Calculated properties

[r2SCAN+U] MnTaWO6 (P42nm): volume = 11.7 Å3/atom
[PET-MAD-S 1.6 (machine-learned potential)] Sc2Hg3Sb4 (P-43m), under uniaxial strain of +1.2% in the [110] direction: volume = 32.5 Å3/atom
[r2SCAN] Sr2MgAg (P4/mmm): volume = 33.1 Å3/atom
[r2SCAN+rVV10] Fr2RbInI6 (Fm-3m): volume = 49.3 Å3/atom